Computed values

DFT-r2SCAN predicts that Cr$_{2}$GeB$_{2}$ [P$\bar{4}$m2, No. 115] has a volume of the conventional unit cell (10 atoms) of 100.9 Å³.

HSE06+D3 predicts that zinc-blende AlAs [F-43m] has a volume of the conventional unit cell of 177.1 Å³, a number of formula units Z of 4 and a volume per atom of 22.14 Å³.

DFT-PBEsol predicts that TiZrCoSi$_{2}$ [C2/m, No. 12] has a volume of the conventional unit cell (Z = 4) of 291.1 Å³.

HSEsol gives WTaGeSi$_{3}$ [Amm2, No. 38] a volume of the conventional unit cell (12 atoms) of 168.5 Å³ and a volume per atom of 14.04 Å³.